Computed values

CoPd3Al6 (P3m1) was studied in r2SCAN, where its volume of the unit cell equals 152.5 Å³ and its number of formula units Z equals 1.